| crystal | symmetry | method | remark | result |
|---|---|---|---|---|
| InSiTe3 | No. 12 | HSE06 with spin–orbit coupling | - | undoped carriers of each sign (600 K) 9.5e+15 per cm³; undoped carriers of each sign (900 K) 4.6e+17 per cm³ |
| Ca3BiAs | Pmmn | r2SCAN with spin–orbit coupling | The undoped crystal's own electrons and holes change the coefficient by 10 μV/K or more up to 10¹⁹ per cm³ at 900 K, and the second set's often at heavier doping and lower temperature too. Those values, of which some even have their sign reversed, hang on the gap, and on giving electrons and holes the same relaxation time. r2SCAN usually makes a gap too narrow. HSE06 gives these bands a gap of 0.90 eV | undoped carriers of each sign (600 K) 6.4e+16 per cm³; undoped carriers of each sign (900 K) 1.7e+18 per cm³ |
| anti-Ruddlesden-Popper Sr4P2O | I4/mmm | r2SCAN with spin–orbit coupling | - | undoped carriers of each sign (900 K) 6.4e+15 per cm³ |
| CuYSrTe3 | No. 63 | r2SCAN with spin–orbit coupling | The undoped crystal's own electrons and holes change the coefficient by 10 μV/K or more up to 10¹⁹ per cm³ at 900 K, and the second set's often at heavier doping and lower temperature too. Those values hang on the gap, and on giving electrons and holes the same relaxation time. r2SCAN usually makes a gap too narrow. HSE06 gives these bands a gap of 0.97 eV | undoped carriers of each sign (600 K) 5.6e+16 per cm³; undoped carriers of each sign (900 K) 9.8e+17 per cm³ |
| SnAg2Se2S | No. 36 | r2SCAN with spin–orbit coupling | The undoped crystal's own electrons and holes change the coefficient by 10 μV/K or more up to 10¹⁸ per cm³ at 300 K, up to 10¹⁹ at 600 K and up to 10²⁰ at 900 K, and the second set's often at heavier doping and lower temperature too. Those values, of which some even have their sign reversed, hang on the gap, and on giving electrons and holes the same relaxation time. r2SCAN usually makes a gap too narrow. HSE06 gives these bands a gap of 0.80 eV | undoped carriers of each sign (300 K) 4.9e+16 per cm³; undoped carriers of each sign (600 K) 1.6e+18 per cm³; undoped carriers of each sign (900 K) 7.3e+18 per cm³ |
| Ca2SrBa3Te6 | No. 12 | r2SCAN with spin–orbit coupling | - | undoped carriers of each sign (900 K) 3.1e+15 per cm³ |
| InCuSiTe4 | No. 82 | r2SCAN with spin–orbit coupling | The undoped crystal's own electrons and holes change the coefficient by 10 μV/K or more up to 10¹⁸ per cm³ at 900 K, and the second set's often at heavier doping and lower temperature too. Those values hang on the gap, and on giving electrons and holes the same relaxation time. r2SCAN usually makes a gap too narrow. HSE06 gives these bands a gap of 1.51 eV | undoped carriers of each sign (600 K) 1.9e+15 per cm³; undoped carriers of each sign (900 K) 1.6e+17 per cm³ |
| HgZnSe2 | I-42d | r2SCAN with spin–orbit coupling | The undoped crystal's own electrons and holes change the coefficient by 10 μV/K or more up to 10¹⁸ per cm³ at 600 K and up to 10¹⁹ at 900 K, and the second set's often at heavier doping and lower temperature too. Those values, of which some even have their sign reversed, hang on the gap, and on giving electrons and holes the same relaxation time. r2SCAN usually makes a gap too narrow. HSE06 gives these bands a gap of 0.92 eV | undoped carriers of each sign (300 K) 1e+15 per cm³; undoped carriers of each sign (600 K) 1.7e+17 per cm³; undoped carriers of each sign (900 K) 1.3e+18 per cm³ |
| galena (PbS) | - | r2SCAN with spin–orbit coupling | The undoped crystal's own electrons and holes change the coefficient by 10 μV/K or more up to 10¹⁸ per cm³ at 300 K, up to 10¹⁹ at 600 K and up to 10¹⁹ at 900 K, and the second set's often at heavier doping and lower temperature too. Those values hang on the gap, and on giving electrons and holes the same relaxation time. r2SCAN usually makes a gap too narrow. HSE06 gives these bands a gap of 0.29 eV | undoped carriers of each sign (300 K) 1.5e+17 per cm³; undoped carriers of each sign (600 K) 2.3e+18 per cm³; undoped carriers of each sign (900 K) 8.7e+18 per cm³ |
| ThAs2 | No. 62 | r2SCAN with spin–orbit coupling | The undoped crystal's own electrons and holes change the coefficient by 10 μV/K or more up to 10²⁰ per cm³ at 300 K, up to 10²⁰ at 600 K and up to 10²⁰ at 900 K, and the second set's often at heavier doping and lower temperature too. Those values hang on the overlap, and on giving electrons and holes the same relaxation time. r2SCAN can close a real gap. HSE06 gives these bands no gap | undoped carriers of each sign (300 K) 7.3e+19 per cm³; undoped carriers of each sign (600 K) 1.1e+20 per cm³; undoped carriers of each sign (900 K) 1.7e+20 per cm³ |
| ZrOTe | P4/nmm | HSE06 with spin–orbit coupling | - | undoped carriers of each sign (600 K) 5.6e+15 per cm³; undoped carriers of each sign (900 K) 3.5e+17 per cm³ |
| InCuS2 | No. 33 | r2SCAN with spin–orbit coupling | The undoped crystal's own electrons and holes change the coefficient by 10 μV/K or more up to 10¹⁹ per cm³ at 600 K and up to 10²⁰ at 900 K, and the second set's often at heavier doping and lower temperature too. Those values, of which some even have their sign reversed, hang on the gap, and on giving electrons and holes the same relaxation time. r2SCAN usually makes a gap too narrow. HSE06 gives these bands a gap of 1.21 eV | undoped carriers of each sign (300 K) 3.7e+15 per cm³; undoped carriers of each sign (600 K) 5.3e+17 per cm³; undoped carriers of each sign (900 K) 3.8e+18 per cm³ |
| Ge3AsP2 | C2/m | HSE06 with spin–orbit coupling | - | undoped carriers of each sign (600 K) 1.9e+15 per cm³; undoped carriers of each sign (900 K) 1.3e+17 per cm³ |
| pyrargyrite Ag3SbS3 | - | HSE06 with spin–orbit coupling | - | undoped carriers of each sign (900 K) 2.4e+15 per cm³ |
| Mo2V2O11 | No. 166 | HSE06 with spin–orbit coupling | - | undoped carriers of each sign (900 K) 1.2e+16 per cm³ |
| Pt4SeS3 | No. 115 | r2SCAN with spin–orbit coupling | The undoped crystal's own electrons and holes change the coefficient by 10 μV/K or more up to 10¹⁸ per cm³ at 600 K and up to 10¹⁹ at 900 K, and the second set's often at heavier doping and lower temperature too. Those values hang on the gap, and on giving electrons and holes the same relaxation time. r2SCAN usually makes a gap too narrow. HSE06 gives these bands a gap of 1.44 eV | undoped carriers of each sign (300 K) 9.9e+14 per cm³; undoped carriers of each sign (600 K) 6e+17 per cm³; undoped carriers of each sign (900 K) 7.3e+18 per cm³ |
| ZnCdSe2 | No. 160 | r2SCAN with spin–orbit coupling | - | undoped carriers of each sign (600 K) 2.6e+14 per cm³; undoped carriers of each sign (900 K) 2.1e+16 per cm³ |
| Bi8Se9 | R-3m | r2SCAN with spin–orbit coupling | The undoped crystal's own electrons and holes change the coefficient by 10 μV/K or more up to 10²⁰ per cm³ at 300 K, up to 10²⁰ at 600 K and up to 10²⁰ at 900 K, and the second set's often at heavier doping and lower temperature too. Those values, of which some even have their sign reversed, hang on the overlap, and on giving electrons and holes the same relaxation time. r2SCAN can close a real gap. HSE06 gives these bands no gap | undoped carriers of each sign (300 K) 8e+19 per cm³; undoped carriers of each sign (600 K) 1.2e+20 per cm³; undoped carriers of each sign (900 K) 1.6e+20 per cm³ |